Computed values

Be₁₃Ce (Fm3̄c, cubic) was studied in DFT (r2SCAN), where its mean Bader charge (Ce) equals 1.34 e and its mean Bader charge (Be) equals -0.10 e.

Within DFT (r2SCAN), NbLaSi₃ (P6₃/mmc, hexagonal) is found to have a mean Bader charge (La) of 1.53 e, a mean Bader charge (Nb) of 0.80 e and a mean Bader charge (Si) of -0.78 e.